Calculations on PdCuZn2 (Pmmn) with r²SCAN yield a volume of the unit cell of 106.2 Å³ and a number of formula units Z of 2.
With r2SCAN+rVV10, we obtain for SnTiAg2O6 (C2, no. 5) a unit cell volume of 291.8 Å³, a number of atoms in the cell of 20 and a volume per atom of 14.59 Å³.
With optB88-vdW, we obtain for defect chalcopyrite CdGa2S4 (I-4) a cell volume (14 atoms) of 321.2 Å³.
With r2SCAN+rVV10, we obtain for CsInSbTe (C2/c) a unit cell volume of 1356 Å³ and a number of formula units Z of 8.
Calculations on ScGe2GaTe5 (P3m1, no. 156) with rev-vdW-DF2 yield a cell volume V of 251.7 Å³ and a number of atoms in the cell of 9.
Calculations on InMoOF2 (P4/mmm, no. 123) with SevenNet-l3i5 (machine-learned potential) yield a cell volume V (Z = 1) of 81.67 Å³.
With CHGNet 0.3.0 (machine-learned potential), we obtain for GaAlCo2Ag2O6 (Pmm2, no. 25) (remark: not the ground state; doubtful: it relaxed to a cell whose proportions differ from the given one's by over 8%) a cell volume V of 145.5 Å³ and a number of atoms in the cell of 12.
With r²SCAN, we obtain for BaCo2(AsO4)2 (R-3) a unit-cell volume (hexagonal axes) of 509.7 Å³ and a number of formula units Z of 3.
Calculations on Bi4GaIn3 (I-42m, no. 121) with r²SCAN yield a unit-cell volume of 589.4 Å³ and a number of atoms in the cell of 16.
Calculations on Al2CoTa3C (Fd-3m, no. 227) with r²SCAN yield a cell volume V of 1533 Å³ and a number of atoms in the cell of 112.
With r²SCAN, we obtain for RhNiNb2 (P4/mmm, no. 123) a unit cell volume (4 atoms) of 59.36 Å³.
Calculations on Au3Cu3Sn2 (Amm2) with PET-OMat-S (machine-learned potential) yield a cell volume V of 280.1 Å³ and a number of formula units Z of 2.
With r²SCAN, we obtain for GaCo2 (I4/mmm, no. 139) a unit cell volume of 70.38 Å³, a number of atoms in the cell of 6 and a volume per atom of 11.73 Å³.
With PBEsol, we obtain for InAl2P2Sb (P3m1) a unit cell volume (Z = 1) of 146.8 Å³.
With SG4, we obtain for Al2Cd3ZnSr2Si2 (C2, no. 5) a volume of the conventional unit cell of 433.1 Å³, a number of formula units Z of 2 and a volume per atom of 21.66 Å³.
With SevenNet-0 (machine-learned potential), we obtain for Co3Mo (Pmmn, no. 59) a volume of the unit cell (8 atoms) of 92.80 Å³.